Within MS2, SrAuSi₃ in I4mm, tetragonal is found to have a volume of the conventional unit cell (Z = 2) of 191.0 Å³.
Au₄Se₄BrCl₃ in P1, triclinic was studied in HSE06+D3(BJ), where its volume of the conventional unit cell equals 309.1 Å³, its number of formula units Z equals 1 and its volume per atom equals 25.76 Å³.
Within EAM (force field), Pt₅Ag₃ in Amm2, orthorhombic is found to have a unit cell volume (16 atoms) of 243.5 Å³ and a volume per atom of 15.22 Å³.
WAlO4 in C2/m was studied in DFT-PBEsol, where its unit-cell volume equals 486.0 Å³ and its number of atoms in the cell equals 48.
Within PET-OMAD-S+D3(BJ) (machine-learned potential), Sn₅GeC₆ in P31m, trigonal is found to have a cell volume V (Z = 1) of 178.7 Å³.
Ta₂TiMoP₄ in P3m1, trigonal was studied in vdW-DF3-opt1, where its volume of the conventional unit cell equals 121.8 Å³ and its number of atoms in the cell equals 8.
TiPdGe in P6̄m2, hexagonal was studied in DFT-r2SCAN, where its volume of the conventional unit cell (Z = 1) equals 46.04 Å³.
Within PET-MAD-S 1.6 (machine-learned potential), IrO2 in P42/mnm is found to have a volume of the conventional unit cell of 63.86 Å³ and a number of atoms in the cell of 6.